Q: What does r²SCAN give for orthorhombic AuPdLa2 (space group Amm2)?
A: The N(EF) with SOC is 0.89 per eV per atom.